Within r2SCAN+rVV10, amorphous Si67Al33 oxide (remark: a learned potential made the glass) is found to have a k_min(300 K) in the Cahill-Pohl model of 1.1 W/m·K, a high-temperature minimum thermal conductivity (Cahill model) of 1.3 W/m·K, a P-wave velocity VP of 6.39 km s⁻¹ and a shear sound velocity of 3.78 km s⁻¹.
Within r2SCAN+rVV10, amorphous Hf79Zr15Ba6 oxide (remark: a learned potential made the glass) is found to have a k_min(300 K) in the Cahill-Pohl model of 0.88 W/m·K, a high-temperature minimum thermal conductivity (Cahill model) of 0.97 W/m·K, a P-wave velocity VP of 4.75 km s⁻¹ and a shear sound velocity of 2.39 km s⁻¹.
amorphous Ga37Mg29In28Sn6 oxide was studied in r2SCAN+rVV10 (remark: a learned potential made the glass), where its k_min(300 K) in the Cahill-Pohl model equals 1.0 W/m·K, its high-temperature minimum thermal conductivity (Cahill model) equals 1.2 W/m·K, its P-wave velocity VP equals 5.57 km s⁻¹ and its shear sound velocity equals 2.87 km s⁻¹.
Within r2SCAN+rVV10, amorphous IGZO (Zn:In:Ga = 46:32:22) (remark: a learned potential made the glass) is found to have a k_min(300 K) in the Cahill-Pohl model of 0.93 W/m·K, a high-temperature minimum thermal conductivity (Cahill model) of 1.0 W/m·K, a P-wave velocity VP of 5.05 km s⁻¹ and a shear sound velocity of 2.52 km s⁻¹.
Within r2SCAN+rVV10, amorphous Zr₁₈.₃Ti₁₅O₆₆.₇ (remark: a learned potential made the glass) is found to have a k_min(300 K) in the Cahill-Pohl model of 1.1 W/m·K, a high-temperature minimum thermal conductivity (Cahill model) of 1.3 W/m·K, a P-wave velocity VP of 6.05 km s⁻¹ and a shear sound velocity of 3.16 km s⁻¹.
Within r2SCAN+rVV10, amorphous Si₂₆.₅P₅.₈O₆₇.₆ (remark: a learned potential made the glass) is found to have a k_min(300 K) in the Cahill-Pohl model of 1.0 W/m·K, a high-temperature minimum thermal conductivity (Cahill model) of 1.1 W/m·K, a P-wave velocity VP of 5.51 km s⁻¹ and a shear sound velocity of 3.34 km s⁻¹.
amorphous Al₂₂.₄B₈.₉Si₇.₃O₆₁.₅ was studied in r2SCAN+rVV10 (remark: a learned potential made the glass), where its k_min(300 K) in the Cahill-Pohl model equals 1.2 W/m·K, its high-temperature minimum thermal conductivity (Cahill model) equals 1.5 W/m·K, its P-wave velocity VP equals 6.70 km s⁻¹ and its shear sound velocity equals 3.78 km s⁻¹.
amorphous Si₂₀Al₁₈.₅O₄₉.₂N₁₂.₃ was studied in r2SCAN+rVV10 (remark: a learned potential made the glass), where its k_min(300 K) in the Cahill-Pohl model equals 1.3 W/m·K, its high-temperature minimum thermal conductivity (Cahill model) equals 1.7 W/m·K, its P-wave velocity VP equals 7.37 km s⁻¹ and its shear sound velocity equals 4.18 km s⁻¹.
Within r2SCAN+rVV10, amorphous arsenic-selenium (21 at.% As and 79 at.% Se) (remark: a learned potential made the glass; its conductivities tend to be high) is found to have a k_min(300 K) in the Cahill-Pohl model of 0.24 W/m·K, a high-temperature minimum thermal conductivity (Cahill model) of 0.24 W/m·K, a P-wave velocity VP of 2.03 km s⁻¹ and a shear sound velocity of 1.08 km s⁻¹.
amorphous Al₃₄Y₆O₆₀ was studied in r2SCAN+rVV10 (remark: a learned potential made the glass), where its k_min(300 K) in the Cahill-Pohl model equals 1.3 W/m·K, its high-temperature minimum thermal conductivity (Cahill model) equals 1.7 W/m·K, its P-wave velocity VP equals 7.39 km s⁻¹ and its shear sound velocity equals 3.98 km s⁻¹.
amorphous IGTO (In:Sn:Ga = 64:29:7) was studied in r2SCAN+rVV10 (remark: a learned potential made the glass), where its k_min(300 K) in the Cahill-Pohl model equals 0.91 W/m·K, its high-temperature minimum thermal conductivity (Cahill model) equals 1.0 W/m·K, its P-wave velocity VP equals 5.09 km s⁻¹ and its shear sound velocity equals 2.55 km s⁻¹.
amorphous Zr₂₉Hf₃.₅La₂.₁O₆₀.₂N₅.₂ was studied in r2SCAN+rVV10 (remark: a learned potential made the glass), where its k_min(300 K) in the Cahill-Pohl model equals 0.99 W/m·K, its high-temperature minimum thermal conductivity (Cahill model) equals 1.1 W/m·K, its P-wave velocity VP equals 5.53 km s⁻¹ and its shear sound velocity equals 2.84 km s⁻¹.
Within r2SCAN+rVV10, amorphous Si₀.₁₂₅C₀.₇₈₇N₀.₀₈₈:H (20 at.% H, ρ = 2.733 g/cm³) (remark: a learned potential made the glass; the glass is under strong stress) is found to have a k_min(300 K) in the Cahill-Pohl model of 1.9 W/m·K, a high-temperature minimum thermal conductivity (Cahill model) of 4.0 W/m·K, a P-wave velocity VP of 12.2 km s⁻¹ and a shear sound velocity of 7.01 km s⁻¹.
amorphous Ge31Ga11Se58 was studied in r2SCAN+rVV10 (remark: a learned potential made the glass; its conductivities tend to be high), where its k_min(300 K) in the Cahill-Pohl model equals 0.35 W/m·K, its high-temperature minimum thermal conductivity (Cahill model) equals 0.35 W/m·K, its P-wave velocity VP equals 2.73 km s⁻¹ and its shear sound velocity equals 1.52 km s⁻¹.
amorphous Ti₂₈.₈La₃.₄Zr₁.₇O₆₆.₁ was studied in r2SCAN+rVV10 (remark: a learned potential made the glass), where its k_min(300 K) in the Cahill-Pohl model equals 1.2 W/m·K, its high-temperature minimum thermal conductivity (Cahill model) equals 1.4 W/m·K, its P-wave velocity VP equals 6.40 km s⁻¹ and its shear sound velocity equals 3.33 km s⁻¹.
Within r2SCAN+rVV10, amorphous germanium-silicon-arsenic-selenium (9 at.% Ge, 10 at.% Si, 27 at.% As and 54 at.% Se) (remark: a learned potential made the glass; its conductivities tend to be high) is found to have a k_min(300 K) in the Cahill-Pohl model of 0.27 W/m·K, a high-temperature minimum thermal conductivity (Cahill model) of 0.28 W/m·K, a P-wave velocity VP of 2.27 km s⁻¹ and a shear sound velocity of 1.23 km s⁻¹.
Within r2SCAN+rVV10, amorphous C:H (50 at.% H, ρ = 1.738 g/cm³) (remark: a learned potential made the glass) is found to have a k_min(300 K) in the Cahill-Pohl model of 1.9 W/m·K, a high-temperature minimum thermal conductivity (Cahill model) of 3.0 W/m·K, a P-wave velocity VP of 9.05 km s⁻¹ and a shear sound velocity of 4.74 km s⁻¹.
Within r2SCAN+rVV10, amorphous antimony-tellurium (29 at.% Sb and 71 at.% Te) (remark: a learned potential made the glass; its conductivities tend to be high) is found to have a k_min(300 K) in the Cahill-Pohl model of 0.23 W/m·K, a high-temperature minimum thermal conductivity (Cahill model) of 0.23 W/m·K, a P-wave velocity VP of 2.21 km s⁻¹ and a shear sound velocity of 1.17 km s⁻¹.
Within r2SCAN+rVV10, amorphous gallium-selenium (28 at.% Ga and 72 at.% Se) (remark: a learned potential made the glass; its conductivities tend to be high) is found to have a k_min(300 K) in the Cahill-Pohl model of 0.33 W/m·K, a high-temperature minimum thermal conductivity (Cahill model) of 0.33 W/m·K, a P-wave velocity VP of 2.60 km s⁻¹ and a shear sound velocity of 1.43 km s⁻¹.
amorphous Si38Se62 was studied in r2SCAN+rVV10 (remark: a learned potential made the glass; its conductivities tend to be high), where its k_min(300 K) in the Cahill-Pohl model equals 0.29 W/m·K, its high-temperature minimum thermal conductivity (Cahill model) equals 0.30 W/m·K, its P-wave velocity VP equals 2.52 km s⁻¹ and its shear sound velocity equals 1.39 km s⁻¹.